First-principles data

compound  symmetry  functional  remark  result
lutetium monogermanide  P2₁/m  PET-OMat-S (machine-learned potential)  -  volume of the unit cell 85.83 Å³; number of atoms in the cell 4
HfFe₂Al intermetallic  Immm  HSE06  doubtful: the cell isn't fully relaxed  volume of the unit cell (8 atoms) 109.3 Å³